DFT results

- Al3Pm (No. 194), (20-21) surface: r²SCAN workfunction 3.97 eV
- Ca3BiI3 (Pmmm), interstitial H: the study of a defect (r2SCAN+rVV10, against HSE06's band edges, with one trapped carrier's self-interaction removed) defect formation energy at mid-gap under the most favorable growth conditions 1.22 eV
- Ge8SiSn3 (No. 156): r²SCAN formation energy 0.08 eV atom⁻¹
- Cr5Se6Te2 (No. 12): r²SCAN m(Te) -0.22 μ_B
- Co2Y6Zn (No. 71): r²SCAN rigidity modulus 27.5 GPa, tensile modulus 70.2 GPa, negative ratio of transverse to axial strain 0.28, theoretical density 5.32 g/cc, K 52.4 GPa, elastic anisotropy (universal index) 0.08
- MoNb2Ti3 (No. 11), (012) surface: r²SCAN surface energy σ 2.31 J/m²
- B4F24H16Si6Ti (No. 5): r²SCAN volume per atom 13.3 Å^3/atom
- RuP2(101) (Pnnm)/InP(100) (F-43m) interface: r2SCAN+rVV10 minimum interfacial distance 2.11 Å, interface dipole Δ -0.717 eV
- Ca5Rh2Zn5 (C2/m): r²SCAN ħω_p (intraband, unscreened) 3.70 eV, smallest eigenvalue of the unscreened plasma frequency tensor 2.95 eV, energy of the lowest plasmon mode 11.04 eV, quasi-static Q_LSPR (−ε_1/ε_2) at 633 nm 0.48, absorptance averaged over the solar spectrum in the opaque limit 35 %, visible light transmittance of a 10 nm film 36 %
- vertical Mo0.75W0.25Te2/WS2 heterostructure of monolayers: r2SCAN+rVV10 with HSE06 band edges (remark: this method failed a lab check: barrier for holes) valence band offset E_v(WS2) − E_v(Mo0.75W0.25Te2) -0.845 eV
- Ag10O13Si4 (No. 2), F_O, 2i site at (0.02, 0.79, 0.12), in equilibrium with the host's decomposition products: r2SCAN with HSE06 band edges charge-state +1 formation energy (E_F at the VB maximum) -0.10 eV, charge-state 0 formation energy (E_F at the VB maximum) 1.48 eV, charge-state -1 formation energy (E_F at the VB maximum) 3.85 eV
- defect wurtzite HC2N3, (110) surface, film 7.7 angstroms in thickness: HSE06 surface electron affinity (EA) 2.96 eV